{"compound": "AgBS2", "space_group": "P21, monoclinic", "method": "PBEsol", "bulk modulus [GPa]": 45}
{"compound": "Al6Ir2CoNbTi2", "space_group": "Amm2, orthorhombic", "method": "PBEsol", "bulk modulus [GPa]": 164}
{"compound": "GaSc3LaN5", "space_group": "R3m, rhombohedral", "method": "PBEsol", "bulk modulus [GPa]": 184}
{"compound": "Co4CaCsP4", "space_group": "P4/mmm, tetragonal", "method": "r2SCAN", "bulk modulus [GPa]": 66}
{"compound": "ordered TiCoCuIn0.5Al0.5", "space_group": "P-4m2, tetragonal", "method": "SevenNet-l3i5 (machine-learned potential)", "bulk modulus [GPa]": 142}
{"compound": "ordered AgIn0.5Al0.5O2", "space_group": "P-3m1, trigonal", "method": "r2SCAN", "bulk modulus [GPa]": 145}
{"compound": "Nb3HfC4", "space_group": "Pm-3m, cubic", "method": "r2SCAN", "bulk modulus [GPa]": 295}
{"compound": "CuPt5", "space_group": "Cmmm, orthorhombic", "method": "r2SCAN", "bulk modulus [GPa]": 255}
{"compound": "Co2RhIrMo4", "space_group": "P4/nmm, tetragonal", "system": "periodic 2/2 multilayer", "method": "PET-OMat-S (machine-learned potential)", "bulk modulus [GPa]": 255}
{"compound": "AuScO2", "space_group": "P63/mmc", "method": "r2SCAN", "bulk modulus [GPa]": 150}
{"compound": "TaPtNiTe2", "space_group": "Pnma, orthorhombic", "method": "r²SCAN+rVV10", "bulk modulus [GPa]": 52}
{"compound": "ZrInTe", "space_group": "I4/mmm", "method": "PBEsol", "bulk modulus [GPa]": 91}